Calculated properties

| compound | space group | case | functional | result |
|---|---|---|---|---|
| BaCaMgAsP | Cmc21 | at 300 K | r2SCAN+rVV10 | size of cubic forces relative to harmonic forces in per cent for classical thermal motion 18; percent of heat-carrying phonon scattering due to four-phonon processes 6; tunnelling contribution as a percentage of thermal conductivity 4 |
| LaScTe3 | No. 62 | calculated at 300 K | r2SCAN+rVV10 | size of cubic forces relative to harmonic forces in per cent for classical thermal motion 19; percent of heat-carrying phonon scattering due to four-phonon processes 15; tunnelling contribution as a percentage of thermal conductivity 15 |
| Sr2BN2Cl | No. 62 | calculated at 300 K | r2SCAN | size of cubic forces relative to harmonic forces in per cent for classical thermal motion 17; percent of heat-carrying phonon scattering due to four-phonon processes 16; tunnelling contribution as a percentage of thermal conductivity 10 |
| zinc-blende GeSi | No. 216 | calculated at 300 K | r2SCAN | size of cubic forces relative to harmonic forces in per cent for classical thermal motion 14; percent of heat-carrying phonon scattering due to four-phonon processes 12; tunnelling contribution as a percentage of thermal conductivity 0.00 |
| NaBaP3O9 | No. 19 | calculated at 600 K | r2SCAN | size of cubic forces relative to harmonic forces in per cent for classical thermal motion 19 |
| Ba2Zn2Sb2O | No. 194 | calculated at 300 K | r2SCAN+rVV10 | size of cubic forces relative to harmonic forces in per cent for classical thermal motion 21; percent of heat-carrying phonon scattering due to four-phonon processes 7; tunnelling contribution as a percentage of thermal conductivity 5 |
| La2SeSF2 | No. 99 | calculated at 600 K | r2SCAN | size of cubic forces relative to harmonic forces in per cent for classical thermal motion 21; percent of heat-carrying phonon scattering due to four-phonon processes 10; tunnelling contribution as a percentage of thermal conductivity 13 |
| BaBOF3 | P21/c | at 300 K | r2SCAN | size of cubic forces relative to harmonic forces in per cent for classical thermal motion 14; percent of heat-carrying phonon scattering due to four-phonon processes 15; tunnelling contribution as a percentage of thermal conductivity 13 |
| SrAl4S7 | No. 31 | calculated at 300 K | r2SCAN | size of cubic forces relative to harmonic forces in per cent for classical thermal motion 17; percent of heat-carrying phonon scattering due to four-phonon processes 15; tunnelling contribution as a percentage of thermal conductivity 25 |
| Tl3Sc3PaS8 | No. 166 | calculated at 300 K | r2SCAN+rVV10 | size of cubic forces relative to harmonic forces in per cent for classical thermal motion 18; percent of heat-carrying phonon scattering due to four-phonon processes 21; tunnelling contribution as a percentage of thermal conductivity 15 |
| RbCo2Se3 | Cmcm | at 300 K | r2SCAN | size of cubic forces relative to harmonic forces in per cent for classical thermal motion 23; percent of heat-carrying phonon scattering due to four-phonon processes 26; tunnelling contribution as a percentage of thermal conductivity 17 |
| Mg2HfO4 | No. 227 | calculated at 300 K | r2SCAN | size of cubic forces relative to harmonic forces in per cent for classical thermal motion 16; percent of heat-carrying phonon scattering due to four-phonon processes 3; tunnelling contribution as a percentage of thermal conductivity 4 |
| KDyS2 | No. 166 | calculated at 300 K | r2SCAN+rVV10 | size of cubic forces relative to harmonic forces in per cent for classical thermal motion 20; percent of heat-carrying phonon scattering due to four-phonon processes 7; tunnelling contribution as a percentage of thermal conductivity 1 |
| NbV2O6 | P1 | at 300 K | r2SCAN+U | size of cubic forces relative to harmonic forces in per cent for classical thermal motion 14; percent of heat-carrying phonon scattering due to four-phonon processes 3; tunnelling contribution as a percentage of thermal conductivity 4 |
| KAl(CO3)2 | No. 148 | calculated at 300 K | r2SCAN | size of cubic forces relative to harmonic forces in per cent for classical thermal motion 12; percent of heat-carrying phonon scattering due to four-phonon processes 12; tunnelling contribution as a percentage of thermal conductivity 5 |
| Ca3Se2S | No. 164 | calculated at 300 K | r2SCAN+rVV10 | size of cubic forces relative to harmonic forces in per cent for classical thermal motion 18; percent of heat-carrying phonon scattering due to four-phonon processes 9; tunnelling contribution as a percentage of thermal conductivity 1 |
| Ba5Y8Zn4O21 | No. 87 | calculated at 600 K | r2SCAN | size of cubic forces relative to harmonic forces in per cent for classical thermal motion 20; percent of heat-carrying phonon scattering due to four-phonon processes 12; tunnelling contribution as a percentage of thermal conductivity 42 |
| half-Heusler HfCoSb | - | calculated at 300 K | r2SCAN | size of cubic forces relative to harmonic forces in per cent for classical thermal motion 11; percent of heat-carrying phonon scattering due to four-phonon processes 3; tunnelling contribution as a percentage of thermal conductivity 0.00 |
| Co2SiO4 | Pnma | at 600 K | r2SCAN+U | size of cubic forces relative to harmonic forces in per cent for classical thermal motion 20; percent of heat-carrying phonon scattering due to four-phonon processes 13; tunnelling contribution as a percentage of thermal conductivity 21 |
| BiGaO3 | No. 26 | calculated at 300 K | r2SCAN | size of cubic forces relative to harmonic forces in per cent for classical thermal motion 14; percent of heat-carrying phonon scattering due to four-phonon processes 20; tunnelling contribution as a percentage of thermal conductivity 15 |
| Ru2B3 | P63/mmc | at 600 K | r2SCAN | size of cubic forces relative to harmonic forces in per cent for classical thermal motion 18; percent of heat-carrying phonon scattering due to four-phonon processes 6; tunnelling contribution as a percentage of thermal conductivity 1 |
| Mg2Ga2S5 | No. 164 | calculated at 300 K | r2SCAN+rVV10 | size of cubic forces relative to harmonic forces in per cent for classical thermal motion 18; percent of heat-carrying phonon scattering due to four-phonon processes 7; tunnelling contribution as a percentage of thermal conductivity 2 |
| Ba2ScAlTe5 | No. 36 | calculated at 300 K | r2SCAN+rVV10 | size of cubic forces relative to harmonic forces in per cent for classical thermal motion 21; percent of heat-carrying phonon scattering due to four-phonon processes 9; tunnelling contribution as a percentage of thermal conductivity 8 |
| Y3ScO6 | No. 36 | calculated at 600 K | r2SCAN | size of cubic forces relative to harmonic forces in per cent for classical thermal motion 21; percent of heat-carrying phonon scattering due to four-phonon processes 13; tunnelling contribution as a percentage of thermal conductivity 29 |